First-principles data

Formula, Symmetry, Case, Functional, Remark, Sommerfeld constant [mJ/(mol K²)]
NbAl, "C2/m, monoclinic", -, PBEsol+DMFT, -, 2.396
Rh₇Pt₂, "P3̄1m, trigonal", -, PBEsol+DMFT, -, 36.531
Ti₃Sn, "Pmmn, orthorhombic", -, PBEsol+DMFT, -, 15.212
Mn₆GaSn₂Si₃, "Cmmm, orthorhombic", under 4 GPa, PBEsol+DMFT, -, 76.82
Ir₂Ni₈Zn, "C2/m, monoclinic", -, PBEsol+DMFT, -, 55.97
NiCo₂Ge₂ (112̄0), "P6̄m2, hexagonal", film thickness 5.8 Å, PBEsol+DMFT, not the ground state, 38.820
TaRuCoGa, F-43m, -, PBEsol+DMFT, -, 17.544
La3Ni2N3P2, I4/mmm, "(100) surface, 3.8 Å film", PBEsol+DMFT, -, 21.25